Calculated properties

crystal & symmetry & method & remark & result \\
\hline
Sc$_{2}$CoSn & P4/mmm & DFT-PBEsol & - & volume of the unit cell 73.30 Å³; number of formula units Z 1; volume per atom 18.33 Å³ \\
Ga$_{5}$Sb$_{4}$Bi & Cm & DFT (LDA) & - & volume of the unit cell (Z = 2) 567.8 Å³ \\
NaSrPt & Pnma & DFT-PBEsol & - & volume of the unit cell (12 atoms) 301.2 Å³ \\
SrMgS$_{2}$O$_{8}$ & R$\bar{3}$ & vdW-DF3-opt1 & - & volume of the unit cell (hexagonal axes) 413.7 Å³; number of formula units Z 3 \\
Pd12AuSn3 & P4/mmm & SOGGA & - & volume of the unit cell (Z = 1) 245.8 Å³ \\
KBi(SO4)2 & P-3 & DFT-r2SCAN & - & volume of the unit cell (12 atoms) 184.9 Å³ \\
Fe$_{3}$Pt$_{2}$Pd$_{3}$Ag$_{4}$ & P2/m & DFT-PBEsol & not the ground state & volume of the unit cell (12 atoms) 177.1 Å³ \\
Ta2NbIr & Fm-3m & DFT (LDA) & - & volume of the unit cell 256.0 Å³; number of atoms in the cell 16 \\
Pb$_{2}$VMoO$_{6}$ & P2$_{1}$/c & r²SCAN+U & - & volume of the unit cell 248.6 Å³; number of atoms in the cell 20 \\
BaCaHf2O6 & I-42m & DFT-PBEsol & - & volume of the unit cell 272.6 Å³; number of atoms in the cell 20 \\
NbW$_{7}$ & P4/mmm & OFR2 & - & volume of the unit cell 127.6 Å³; number of atoms in the cell 8 \\
Ba3Sr2CaPd3Ag3 & C2 & MACE-MPA-0 (machine-learned potential) & - & volume of the unit cell 754.7 Å³; number of formula units Z 2; volume per atom 31.45 Å³ \\
MgAuAs & F$\bar{4}$3m & DFT-r2SCAN & - & volume of the unit cell 240.8 Å³; number of atoms in the cell 12; volume per atom 20.07 Å³ \\
6R-tantalum diselenide & R3m & PBE+D3(BJ) & - & volume of the unit cell (hexagonal axes, Z = 6) 376.9 Å³ \\
Al$_{3}$InN$_{4}$ & Pm$\bar{3}$m & DFT-PBE & - & volume of the unit cell 78.68 Å³; number of formula units Z 1 \\
Sr$_{2}$ZrRuO$_{6}$ & I4/m & MACE-MPA-0 (machine-learned potential) & - & volume of the unit cell 269.6 Å³; number of formula units Z 2 \\
Cs$_{3}$La$_{3}$S$_{3}$Te$_{2}$Se & Cm & DFT-PBEsol & - & volume of the unit cell 844.8 Å³; number of formula units Z 2 \\
Ti$_{4}$Mn$_{3}$Rh & P4/mmm & r²SCAN-L & - & volume of the unit cell 108.0 Å³; number of atoms in the cell 8 \\
Pd$_{3}$Au$_{13}$ & Amm2 & DFT-r2SCAN & - & volume of the unit cell 544.0 Å³; number of atoms in the cell 32 \\
Sb$_{2}$OTe$_{2}$ & C2/m & r²SCAN+rVV10 & - & volume of the unit cell 554.2 Å³; number of formula units Z 4 \\
Ta$_{2}$NbPN$_{2}$ & Pm & DFT-PBEsol & - & volume of the unit cell (6 atoms) 78.78 Å³; volume per atom 13.13 Å³ \\
Ge2N2O & Cmc21 & DFT-PBEsol & - & volume of the unit cell (20 atoms) 277.0 Å³ \\
silicon ditelluride (SiTe$_{2}$) & C222 & r²SCAN+rVV10 & - & volume of the unit cell 619.4 Å³; number of atoms in the cell 18 \\
Na$_{2}$Cd$_{3}$Te$_{4}$ & P$\bar{4}$3m & DFT-PBEsol & - & volume of the unit cell (Z = 1) 301.8 Å³ \\